Within r2SCAN, rhombohedral ScAl2CON in R-3m is found to have a single-axis rms displacement u_rms (Sc, 0 K) of 0.042 Å, a single-axis rms displacement u_rms (Al, 0 K) of 0.043 Å, a single-axis rms displacement u_rms (C, 0 K) of 0.052 Å, a single-axis rms displacement u_rms (O, 0 K) of 0.051 Å and a single-axis rms displacement u_rms (N, 0 K) of 0.049 Å. Within r²SCAN+rVV10, tetragonal AgCd2GaTe4 in I-42m is found to have a single-axis rms displacement u_rms (Ag, 0 K) of 0.054 Å, a single-axis rms displacement u_rms (Cd, 0 K) of 0.049 Å, a single-axis rms displacement u_rms (Ga, 0 K) of 0.047 Å and a single-axis rms displacement u_rms (Te, 0 K) of 0.042 Å. Within r2SCAN, Mg2GaTaN4 in Pmn21 is found to have a single-axis rms displacement u_rms (Mg, 0 K) of 0.050 Å, a single-axis rms displacement u_rms (Ga, 0 K) of 0.037 Å, a single-axis rms displacement u_rms (Ta, 0 K) of 0.027 Å and a single-axis rms displacement u_rms (N, 0 K) of 0.051 Å. Within r2SCAN, sigma-Ta2Al is found to have a single-axis rms displacement u_rms (Ta, 0 K) of 0.028 Å and a single-axis rms displacement u_rms (Al, 0 K) of 0.047 Å. Within r2SCAN, rhombohedral NaScS2 in R-3m is found to have a single-axis rms displacement u_rms (Na, 0 K) of 0.069 Å, a single-axis rms displacement u_rms (Sc, 0 K) of 0.047 Å and a single-axis rms displacement u_rms (S, 0 K) of 0.051 Å. SrPdSn3 in I4mm was studied in r2SCAN, where its single-axis rms displacement u_rms (Sr, 0 K) equals 0.051 Å, its single-axis rms displacement u_rms (Pd, 0 K) equals 0.041 Å and its single-axis rms displacement u_rms (Sn, 0 K) equals 0.041 Å. orthorhombic Cu3VTe2S2 in Cmm2 was studied in r2SCAN, where its single-axis rms displacement u_rms (Cu, 0 K) equals 0.049 Å, its single-axis rms displacement u_rms (V, 0 K) equals 0.040 Å, its single-axis rms displacement u_rms (Te, 0 K) equals 0.038 Å and its single-axis rms displacement u_rms (S, 0 K) equals 0.050 Å. Na6WO6 in R-3 was studied in r2SCAN, where its single-axis rms displacement u_rms (Na, 0 K) equals 0.061 Å, its single-axis rms displacement u_rms (W, 0 K) equals 0.029 Å and its single-axis rms displacement u_rms (O, 0 K) equals 0.056 Å. Within r2SCAN, PtGaTaO6 in P42nm is found to have a single-axis rms displacement u_rms (Pt, 0 K) of 0.024 Å, a single-axis rms displacement u_rms (Ga, 0 K) of 0.036 Å, a single-axis rms displacement u_rms (Ta, 0 K) of 0.027 Å and a single-axis rms displacement u_rms (O, 0 K) of 0.052 Å. BaMgAsF in P4/nmm was studied in r2SCAN, where its single-axis rms displacement u_rms (Ba, 0 K) equals 0.039 Å, its single-axis rms displacement u_rms (Mg, 0 K) equals 0.057 Å, its single-axis rms displacement u_rms (As, 0 K) equals 0.043 Å and its single-axis rms displacement u_rms (F, 0 K) equals 0.066 Å. tetragonal CoSb2O4 in P42/m was studied in r²SCAN+U, where its single-axis rms displacement u_rms (Co, 0 K) equals 0.042 Å, its single-axis rms displacement u_rms (Sb, 0 K) equals 0.038 Å and its single-axis rms displacement u_rms (O, 0 K) equals 0.062 Å. Within r2SCAN, FeB-type zirconium monosilicide is found to have a single-axis rms displacement u_rms (Zr, 0 K) of 0.033 Å and a single-axis rms displacement u_rms (Si, 0 K) of 0.045 Å. Within r2SCAN, monoclinic Ba5SrO6 in C2/m is found to have a single-axis rms displacement u_rms (Ba, 0 K) of 0.039 Å, a single-axis rms displacement u_rms (Sr, 0 K) of 0.042 Å and a single-axis rms displacement u_rms (O, 0 K) of 0.071 Å. double perovskite Ca2ScTaO6 was studied in r2SCAN, where its single-axis rms displacement u_rms (Ca, 0 K) equals 0.049 Å, its single-axis rms displacement u_rms (Sc, 0 K) equals 0.039 Å, its single-axis rms displacement u_rms (Ta, 0 K) equals 0.027 Å and its single-axis rms displacement u_rms (O, 0 K) equals 0.057 Å. BaCaS2 in R-3m was studied in r²SCAN+rVV10, where its single-axis rms displacement u_rms (Ba, 0 K) equals 0.039 Å, its single-axis rms displacement u_rms (Ca, 0 K) equals 0.052 Å and its single-axis rms displacement u_rms (S, 0 K) equals 0.054 Å. Within r2SCAN, orthorhombic BaMgMnS3 in Cmcm is found to have a single-axis rms displacement u_rms (Ba, 0 K) of 0.042 Å, a single-axis rms displacement u_rms (Mg, 0 K) of 0.064 Å, a single-axis rms displacement u_rms (Mn, 0 K) of 0.048 Å and a single-axis rms displacement u_rms (S, 0 K) of 0.055 Å. ZrTiS4 in P2/m was studied in r²SCAN+rVV10, where its single-axis rms displacement u_rms (Zr, 0 K) equals 0.043 Å, its single-axis rms displacement u_rms (Ti, 0 K) equals 0.054 Å and its single-axis rms displacement u_rms (S, 0 K) equals 0.050 Å. monoclinic Ba6Sc2Al4O15 in P2/c was studied in r2SCAN, where its single-axis rms displacement u_rms (Ba, 0 K) equals 0.036 Å, its single-axis rms displacement u_rms (Sc, 0 K) equals 0.043 Å, its single-axis rms displacement u_rms (Al, 0 K) equals 0.042 Å and its single-axis rms displacement u_rms (O, 0 K) equals 0.061 Å. rhombohedral RbLaS2 in R-3m was studied in r²SCAN+rVV10, where its single-axis rms displacement u_rms (Rb, 0 K) equals 0.051 Å, its single-axis rms displacement u_rms (La, 0 K) equals 0.037 Å and its single-axis rms displacement u_rms (S, 0 K) equals 0.055 Å. cubic ordered Mg0.25Zn0.75S in P-43m was studied in r2SCAN, where its single-axis rms displacement u_rms (Mg, 0 K) equals 0.058 Å, its single-axis rms displacement u_rms (Zn, 0 K) equals 0.048 Å and its single-axis rms displacement u_rms (S, 0 K) equals 0.050 Å. trirutile Ta2VO6 was studied in r²SCAN+U, where its single-axis rms displacement u_rms (Ta, 0 K) equals 0.029 Å, its single-axis rms displacement u_rms (V, 0 K) equals 0.038 Å and its single-axis rms displacement u_rms (O, 0 K) equals 0.054 Å. Within r²SCAN+rVV10, orthorhombic ordered BaTe0.2Se0.8 in Immm is found to have a single-axis rms displacement u_rms (Ba, 0 K) of 0.041 Å, a single-axis rms displacement u_rms (Te, 0 K) of 0.041 Å and a single-axis rms displacement u_rms (Se, 0 K) of 0.047 Å. Within r2SCAN, tetragonal Sr2CuFeO3S in P4/nmm is found to have a single-axis rms displacement u_rms (Sr, 0 K) of 0.039 Å, a single-axis rms displacement u_rms (Cu, 0 K) of 0.056 Å, a single-axis rms displacement u_rms (Fe, 0 K) of 0.038 Å, a single-axis rms displacement u_rms (O, 0 K) of 0.060 Å and a single-axis rms displacement u_rms (S, 0 K) of 0.051 Å. SrMnSbO6 in P312 was studied in r²SCAN+U, where its single-axis rms displacement u_rms (Sr, 0 K) equals 0.044 Å, its single-axis rms displacement u_rms (Mn, 0 K) equals 0.041 Å, its single-axis rms displacement u_rms (Sb, 0 K) equals 0.035 Å and its single-axis rms displacement u_rms (O, 0 K) equals 0.059 Å. Within r²SCAN+rVV10, Ag2MnP2S6 in C2/c is found to have a single-axis rms displacement u_rms (Ag, 0 K) of 0.057 Å, a single-axis rms displacement u_rms (Mn, 0 K) of 0.052 Å, a single-axis rms displacement u_rms (P, 0 K) of 0.047 Å and a single-axis rms displacement u_rms (S, 0 K) of 0.054 Å. Within r²SCAN+rVV10, rocksalt manganese telluride in Fm-3m is found to have a single-axis rms displacement u_rms (Mn, 0 K) of 0.055 Å and a single-axis rms displacement u_rms (Te, 0 K) of 0.040 Å. Within r2SCAN, CsIOF4 in Pnma is found to have a single-axis rms displacement u_rms (Cs, 0 K) of 0.052 Å, a single-axis rms displacement u_rms (I, 0 K) of 0.045 Å, a single-axis rms displacement u_rms (O, 0 K) of 0.076 Å and a single-axis rms displacement u_rms (F, 0 K) of 0.084 Å. hexagonal Cu6GeMoS8 in P63mc was studied in r2SCAN, where its single-axis rms displacement u_rms (Cu, 0 K) equals 0.050 Å, its single-axis rms displacement u_rms (Ge, 0 K) equals 0.040 Å, its single-axis rms displacement u_rms (Mo, 0 K) equals 0.035 Å and its single-axis rms displacement u_rms (S, 0 K) equals 0.049 Å. trigonal SrMg5Bi4 in P-3m1 was studied in r²SCAN+rVV10, where its single-axis rms displacement u_rms (Sr, 0 K) equals 0.046 Å, its single-axis rms displacement u_rms (Mg, 0 K) equals 0.066 Å and its single-axis rms displacement u_rms (Bi, 0 K) equals 0.038 Å. Within r²SCAN+rVV10, orthorhombic BaCaMnTe3 in Pnma is found to have a single-axis rms displacement u_rms (Ba, 0 K) of 0.042 Å, a single-axis rms displacement u_rms (Ca, 0 K) of 0.063 Å, a single-axis rms displacement u_rms (Mn, 0 K) of 0.050 Å and a single-axis rms displacement u_rms (Te, 0 K) of 0.043 Å. orthorhombic CuMnVS4 in Imma was studied in r2SCAN, where its single-axis rms displacement u_rms (Cu, 0 K) equals 0.046 Å, its single-axis rms displacement u_rms (Mn, 0 K) equals 0.043 Å, its single-axis rms displacement u_rms (V, 0 K) equals 0.047 Å and its single-axis rms displacement u_rms (S, 0 K) equals 0.049 Å. cubic HfAuAl in F-43m was studied in r2SCAN, where its single-axis rms displacement u_rms (Hf, 0 K) equals 0.029 Å, its single-axis rms displacement u_rms (Au, 0 K) equals 0.029 Å and its single-axis rms displacement u_rms (Al, 0 K) equals 0.050 Å.